Simulation summary

AlNpF6 (Fm-3m) was studied in r2SCAN+U, where its principal component of the electric field gradient at the aluminum site equals 0.00 ×10²¹ V/m², its principal component of the electric field gradient at the fluorine site equals 8.22 ×10²¹ V/m² and its asymmetry parameter of the electric field gradient at F equals 0.02.